DFT results

## Ge2O6Ti (C2, No. 5), (001) face, thickness t = 11.6 Å
LAK results
surface electron affinity (EA): 4.56 eV

## AlC2V (R3m, No. 160), (11-20) face, thickness t = 6.5 Å
DFT-LDA results
surface electron affinity (EA): 4.16 eV